First-principles data

At the r2SCAN+rVV10 level, a film of tetragonal Ag2BaGeS4(100) on zinc-blende BeTe(111)A, fit 2 shows a work of separation per unit area of 0.928 J m-2, a minimum atom–atom distance between film and substrate of 1.97 Å and an interfacial dipole shift of -0.759 eV. According to r2SCAN+rVV10, a film of orthorhombic MoO3(100) on emplectite BiCuS2(001) has a work of separation per unit area of 0.264 J m-2, a minimum atom–atom distance between film and substrate of 2.95 Å and an interfacial dipole shift of 1.21 eV. According to r2SCAN+rVV10, a film of cubic LaCd(100) on cubic TiN(100), fit 2 has a work of separation per unit area of 1.51 J m-2, a minimum atom–atom distance between film and substrate of 2.52 Å and a ΔΦ (film relative to the substrate) of -0.0144 eV. At the r2SCAN+rVV10 level, a film of anti-ThCr2Si2-type Gd2BiO2(103) on zinc-blende ZnTe(110) (remark: this method failed a lab check: work of separation) shows a work of separation per unit area of 0.73 J m-2. At the r2SCAN+rVV10 level, P63/mmc Zr2InN(0001) on P-43m Cu3TaSe4(110) (remark: this method failed a lab check: work of separation) shows a work of separation per unit area of 2.58 J m-2. At the r2SCAN+rVV10 level, I41/amd BaCu2O2(112) on Amm2 La4O4Se3(100) shows a work of separation per unit area of 0.976 J m-2, a minimum atom–atom distance between film and substrate of 2.21 Å and an interfacial dipole shift of 0.874 eV. According to r2SCAN+rVV10, a film of hexagonal LaSeF(0001) on trigonal ZrS2(0001) has a work of separation per unit area of 0.207 J m-2, a minimum atom–atom distance between film and substrate of 2.75 Å and an interfacial dipole shift of -0.983 eV. At the r2SCAN+rVV10 level, a film of fcc Al(111) on rhombohedral Bi2Se3(0001) (remark: this method failed a lab check: work of separation) shows a work of separation per unit area of 0.501 J m-2. According to r2SCAN+rVV10, a film of rhombohedral CdCN2(11-20) on orthorhombic AlInN2(100) [wurtzite (11-20)] has a work of separation per unit area of 1.52 J m-2, a minimum atom–atom distance between film and substrate of 2.05 Å and an interfacial dipole shift of -2.06 eV. At the r2SCAN+rVV10 level, a film of orthorhombic Sb2S3(100) on cubic La2O3(110) shows a work of separation per unit area of 0.65 J m-2, a minimum atom–atom distance between film and substrate of 1.99 Å and an interfacial dipole shift of 1.71 eV. At the r2SCAN+rVV10 level, P-3m1 Sb2Te(0001) on Fm-3m Ni(111), fit 2 shows a work of separation per unit area of 1.74 J m-2, a minimum atom–atom distance between film and substrate of 2.42 Å and a ΔΦ (film relative to the substrate) of -0.409 eV. At the r2SCAN+rVV10 level, a film of hexagonal Sm(0001) on cubic BaF2(111) (remark: this method failed a lab check: work of separation) shows a work of separation per unit area of 0.671 J m-2.